First-principles data

Task: estimate the r²SCAN result for ScZr2AgCu2Al3 (Amm2).
Answer: crystallographic density Dx 5.803 g/cc, average nearest-neighbor distance 2.623 Å, lattice constant a 4.080 Å, lattice constant b 11.46 Å, c lattice constant 6.652 Å and mean Ag-site bond distance (CN = 9) 2.713 Å

Q: What does r²SCAN give for CsRb3P2F10 (No. 25)?
A: The crystallographic density Dx is 3.419 g/cc, the average nearest-neighbor distance is 2.076 Å, the lattice constant a is 6.180 Å, the lattice constant b is 6.247 Å, the c lattice constant is 8.067 Å and the avg. 1NN shell distance (F site) is 1.798 Å.

Q: What does rVV10 give for Cu7AgS4 (Cm)?
A: The crystallographic density Dx is 5.924 g/cc, the average nearest-neighbor distance is 2.340 Å, the lattice constant a is 14.05 Å, the lattice constant b is 3.822 Å, the c lattice constant is 7.727 Å and the conventional unit-cell parameter β is 113.1 degrees.

Q: What does r2SCAN+rVV10 give for amorphous (SnO2)0.54(ZnO)0.46 (remark: a learned potential made the glass)?
A: The dens. is 6.278 g/cc, the modulus of elasticity in tension is 113.636 GPa, the mean coordination of the cations is 5.256, the mean bond length ⟨d⟩ is 2.040 Å and the ΔEf is -1.683 eV atom⁻¹.

Q: What does r²SCAN give for Hf2Nb2C3 (C2/m)?
A: The crystallographic density Dx is 10.22 g/cc, the energy relative to the most stable decomposition products is 19 meV/atom, the cohesive energy (E_coh) is 7.79 eV atom⁻¹ and the total density of states (TDOS) at EF is 0.30 per eV per atom.

Task: estimate the r2SCAN+rVV10 result for Na3Au3As2 (No. 166).
Answer: crystallographic density Dx 7.50 g/cc, cohesive energy (E_coh) 3.03 eV atom⁻¹ and total density of states (TDOS) at EF 0.016 per eV per atom

Task: estimate the r2SCAN+rVV10 result for amorphous Al0.5Hf0.5O1.317N0.289 (remark: a learned potential made the glass).
Answer: mass density ρm 6.87 g/cc

Q: What does r2SCAN+rVV10 give for Rb5As2Br2 (No. 64)?
A: The crystallographic density Dx is 3.65 g/cc, the energy relative to the most stable decomposition products is 10 meV/atom and the cohesive energy (E_coh) is 2.64 eV atom⁻¹.

Q: What does r2SCAN+rVV10 give for Rb6Sn2O3Br4 (No. 164)?
A: The crystallographic density Dx is 4.22 g/cc, the energy relative to the most stable decomposition products is 9 meV/atom and the cohesive energy (E_coh) is 3.56 eV atom⁻¹.

Q: What does r2SCAN+rVV10 give for amorphous Ge5As22Se51S22 (remark: a learned potential made the glass)?
A: The dens. is 3.840 g/cc, the modulus of elasticity in tension is 13.219 GPa, the mean coordination number ⟨r⟩ is 2.323, the mean bond length ⟨d⟩ is 2.345 Å and the ΔEf is -0.032 eV atom⁻¹.

Task: estimate the r²SCAN result for MgTiPd2 (No. 71).
Answer: crystallographic density Dx 7.567 g/cc, average nearest-neighbor distance 2.728 Å and average distance between Ti and its 8 nearest neighbours 2.728 Å

Q: What does r2SCAN+rVV10 give for amorphous (B2O3)0.449(SiO2)0.551 (remark: a learned potential made the glass)?
A: The dens. is 2.036 g/cc, the modulus of elasticity in tension is 37.693 GPa, the mean coordination of the cations is 3.383, the mean bond length ⟨d⟩ is 1.480 Å and the ΔEf is -2.700 eV atom⁻¹.

Task: estimate the r²SCAN result for SrZn2Si2 (No. 11).
Answer: crystallographic density Dx 4.78 g/cc

Task: estimate the r²SCAN result for V3MoCr4 (No. 47).
Answer: crystallographic density Dx 7.30 g/cc

Task: estimate the r²SCAN result for Er3Pd2CuIn3 (No. 189).
Answer: crystallographic density Dx 9.98 g/cc, energy relative to the most stable decomposition products -22 meV/atom and total density of states (TDOS) at EF 0.57 per eV per atom

Q: What does r2SCAN+rVV10 give for SrY2Te3 (No. 71)?
A: The crystallographic density Dx is 5.77 g/cc, the energy relative to the most stable decomposition products is 58 meV/atom, the cohesive energy (E_coh) is 4.68 eV atom⁻¹ and the total density of states (TDOS) at EF is 0.44 per eV per atom.